When rhombohedral BiAlO3 (R3c) is calculated with full matrix elements in PBEsol, on HSE06's bands, the electron mobility from full matrix elements is 65 cm²/(V s).